NiO6Pt2 in P-31m, trigonal by r²SCAN+U -> local magnetic moment on Ni 1.74 μB, local magnetic moment on Pt 0.25 μB, local magnetic moment on O 0.25 μB
Al2As2EuO7 in R32, rhombohedral by r²SCAN -> local magnetic moment on Eu 6.80 μB
AgCsNpS3 in Cmcm, orthorhombic by r²SCAN+rVV10 -> local magnetic moment on Np 2.99 μB
La3MnS6 in Cmc21 by r²SCAN+rVV10 -> local magnetic moment on Mn 3.54 μB